| formula | space group | theory | result |
|---|---|---|---|
| Cd2BrCl5 | C2 | DFT-PBEsol | cell volume V 534.3 Å³; number of formula units Z 2 |
| B2Al4Sb5As | P3m1 | DFT-PBEsol | cell volume V 291.5 Å³; number of atoms in the cell 12 |